Simulation summary

| Crystal | Symmetry | System | Method | Remark | Result | expt. |
|---|---|---|---|---|---|---|
| C10H16Li4N2O10 | P-1 | holes | HSE06 + SOC | The holes are so heavy that they may hop rather than move in bands, which the calculation assumes | 900 K Seebeck coefficient when doped to 1e+18 carriers per cubic centimeter 804 uV/K; 900 K Seebeck coefficient when doped to 1e+19 carriers per cubic centimeter 606 uV/K; 900 K Seebeck coefficient when doped to 1e+20 carriers per cubic centimeter 407 uV/K; 900 K Seebeck coefficient when doped to 1e+21 carriers per cubic centimeter 206 uV/K | - |
| triclinic ZnGaAlTe₃Se | P1 | - | HSE06 + SOC | - | undoped electrical conductivity over relaxation time along the best-conducting direction at 900 K 3.7e-05 ×10¹⁸ per Ω m s; undoped conductivity-to-relaxation-time ratio in the second most conductive principal direction at 900 K 3.4e-05 ×10¹⁸ per Ω m s; undoped electrical conductivity over relaxation time along the third principal axis at 900 K 1.7e-05 ×10¹⁸ per Ω m s | - |
| orthorhombic zinc monoantimonide | Pbca | - | PBE+D3 | - | formation energy from the elements 0.01 eV/atom | formation enthalpy -3.6 kcal/mol (298 K) |
| orthorhombic Pt₂GaSi | Pmmn | - | r²SCAN | - | real part ε_1 of the complex permittivity for 633 nm light -9.7; imaginary part of the dielectric function at 633 nm 17 | - |
| tetragonal HgBeS₂ | I4̄2d | electrons in the conduction band | HSE06 + SOC | - | 600 K Seebeck coefficient when doped to 1e+18 carriers per cubic centimeter -411 uV/K; 600 K Seebeck coefficient when doped to 1e+19 carriers per cubic centimeter -221 uV/K; 600 K Seebeck coefficient when doped to 1e+20 carriers per cubic centimeter -77 uV/K | - |
| (101̄1) rhombohedral YFe₂Al surface | R3̄m | - | r²SCAN | - | surface energy γ 1.74 J m⁻² | - |
| hexagonal MnAu₅ | P6̄2m | under 6 GPa | HSE | - | frequency of the lowest Γ-point optical mode (negative values denote imaginary frequencies) 61.09 1/cm | - |
| orthorhombic PoO(SeO₃) | Ima2 | - | r²SCAN | - | average Po Bader charge 2.54 e; average Se Bader charge 2.10 e; average O Bader charge -1.16 e | - |